Calculated properties

monoclinic Cu2CdSiSSe3 [#8]
functional: mBJ
calculated largest eigenvalue gap in the neighborhood of the Fermi level: 1.267 eV
calculated energy of the lowest unoccupied state relative to the highest occupied state: 1.267 eV